Computed values

## CoAl3 (P4/mmm)
PET-OMat-S (machine-learned potential) results
volume of the conventional unit cell (4 atoms): 56.90 Å³
volume per atom: 14.22 Å³

## Pt7Co (I4/mmm)
MACE-MPA-0 (machine-learned potential) results
remark: not the ground state
volume of the conventional unit cell: 243.9 Å³
number of formula units Z: 2

## GeSiBi2Cl2 (Pmm2)
r2SCAN+D3(BJ) results
volume of the conventional unit cell: 183.3 Å³
number of formula units Z: 1
volume per atom: 30.55 Å³

## Zr5Ni2Pd (P-4m2)
GAM results
volume of the conventional unit cell: 151.9 Å³
number of atoms in the cell: 8
volume per atom: 18.99 Å³

## ZrAs2 (I4/mcm)
r2SCAN results
volume of the conventional unit cell (12 atoms): 237.8 Å³
volume per atom: 19.82 Å³

## Ca2BiF (Cmcm)
r2SCAN+rVV10 results
volume of the conventional unit cell: 396.6 Å³
number of formula units Z: 4

## Rb2V2OS2 (I4/mmm)
r2SCAN results
volume of the conventional unit cell (Z = 2): 287.6 Å³

## Al2BP3 (P3m1)
r2SCAN+D3(BJ) results
volume of the conventional unit cell: 104.2 Å³
number of atoms in the cell: 6

## W2Nb2Se7Te (Pm)
r2SCAN+D3(BJ) results
volume of the conventional unit cell: 262.5 Å³
number of formula units Z: 1

## Ba2YCu4O8 (Cmmm)
MACE-MPA-0 (machine-learned potential) results
volume of the conventional unit cell (Z = 2): 419.2 Å³
volume per atom: 13.97 Å³

## V4ReMo3 (Fmmm)
PBEsol results
volume of the conventional unit cell (32 atoms): 447.8 Å³

## Rb2SCl4Br2 (I4/mmm)
r2SCAN results
volume of the conventional unit cell (18 atoms): 519.8 Å³

## Cu3ZnGa3 (R3m)
r2SCAN results
volume of the conventional unit cell (hexagonal axes): 295.9 Å³
number of formula units Z: 3

## Ni4SbB3O10 (Cm)
PBE+U results
volume of the conventional unit cell (Z = 2): 373.3 Å³

## InB4N2As3 (R3m)
rev-vdW-DF2 results
volume of the conventional unit cell (hexagonal axes, 30 atoms): 380.1 Å³

## Ca3CdO4 (Pmmn)
r2SCAN+rVV10 results
volume of the conventional unit cell (16 atoms): 254.4 Å³

## GaVO4 (P2/c)
HSE06 results
volume of the conventional unit cell: 115.2 Å³
number of atoms in the cell: 12
volume per atom: 9.603 Å³

## GaAl3P2As2 (Amm2)
vdW-DF3-opt2 results
volume of the conventional unit cell: 349.9 Å³
number of formula units Z: 2

## La6SbAs3Se2 (C2/m)
r2SCAN+rVV10 results
volume of the conventional unit cell: 716.9 Å³
number of atoms in the cell: 24

## Au4Sn5 (P63/mmc)
r2SCAN results
volume of the conventional unit cell: 428.6 Å³
number of formula units Z: 2

## SrNi2In (Pmma)
r2SCAN results
volume of the conventional unit cell (8 atoms): 159.2 Å³
volume per atom: 19.90 Å³

## La2Cu2Au3 (C2/m)
PBEsol results
volume of the conventional unit cell (14 atoms): 281.4 Å³

## Zr4Cu3 (I4/mmm)
r2SCAN results
volume of the conventional unit cell: 254.7 Å³
number of atoms in the cell: 14
volume per atom: 18.19 Å³

## HfPtS2Se2 (P2/m)
MACE-MPA-0+D3(BJ) (machine-learned potential) results
volume of the conventional unit cell (6 atoms): 129.3 Å³

## TiP-type MoC
r2SCAN+D3 results
volume of the conventional unit cell (8 atoms): 82.80 Å³

## Ba3CoFe2O9 (R-3m)
r2SCAN results
volume of the conventional unit cell (hexagonal axes, Z = 3): 574.2 Å³
volume per atom: 12.76 Å³

## Sr3YMn2O8 (Amm2)
r2SCAN+U results
volume of the conventional unit cell: 359.2 Å³
number of atoms in the cell: 28

## PbB2S4 (I422)
PBEsol results
volume of the conventional unit cell (14 atoms): 261.0 Å³
volume per atom: 18.65 Å³

## dolomite-type LuCr(BO3)2
PBE results
volume of the conventional unit cell (hexagonal axes, Z = 3): 305.1 Å³
volume per atom: 10.17 Å³

## WSnS4 (P2/m)
PBE+D3(BJ) results
volume of the conventional unit cell (Z = 1): 123.0 Å³
volume per atom: 20.50 Å³

## Gd3ZnAlS7 (P63)
r2SCAN results
volume of the conventional unit cell: 514.8 Å³
number of atoms in the cell: 24

## RaPrCuS3 (Pnma)
r2SCAN+rVV10 results
volume of the conventional unit cell: 630.7 Å³
number of atoms in the cell: 24
volume per atom: 26.28 Å³